{"compound": "Hf2Si (dihafnium silicide)", "space_group": "I4/mcm", "system": "+1.2% biaxial strain parallel to (001)", "method": "DFT-PBEsol", "electronic DOS in a window of about ±0.2 eV centered on the Fermi energy [states/eV per atom]": 0.388, "strain-induced change in total energy [meV atom⁻¹]": 5.021, "avg. in-plane stress (+ = tension) [GPa]": 3.654}